Q: What does hybrid DFT (HSE06) give for tetragonal intermetallic SrMg6In2 (No. 123)?
A: The cell volume V (9 atoms) is 234.8 Å³ and the volume per atom is 26.09 Å³.

Q: What does Stillinger-Weber (force field) give for hexagonal Cd2SSe (No. 186)?
A: The unit cell volume (8 atoms) is 209.8 Å³ and the volume per atom is 26.23 Å³.

Task: estimate the DFT (r2SCAN) result for rhombohedral hafnium niobium tungsten carbide HfNb2WC4 (No. 160).
Answer: volume of the conventional unit cell (hexagonal axes, 24 atoms) 270.5 Å³

Task: estimate the DFT (LDA) result for rock-salt YSb.
Answer: conventional cell volume 223.5 Å³, number of formula units Z 4 and volume per atom 27.94 Å³

Task: estimate the PBEsol+D3(BJ) result for tetragonal lead iodide PbI4 (No. 121).
Answer: unit-cell volume 389.3 Å³ and number of atoms in the cell 10

Task: estimate the DFT (LDA) result for monoclinic LiSbSe2 (No. 8).
Answer: cell volume V 178.2 Å³ and number of atoms in the cell 8

Q: What does MACE-MPA-0 (machine-learned potential) give for tetragonal strontium hafnium zirconium oxide Sr2HfZrO6 (No. 124)?
A: The unit cell volume is 283.6 Å³, the number of formula units Z is 2 and the volume per atom is 14.18 Å³.

Task: estimate the DFT (r2SCAN) result for LaCu2Zn9 (I41/amd).
Answer: conventional cell volume (Z = 4) 733.0 Å³ and volume per atom 15.27 Å³